First-principles data

PtPd3Ge4 (space group Pm) was studied in PBE, where its cell volume V equals 135.1 Å³ and its number of formula units Z equals 1.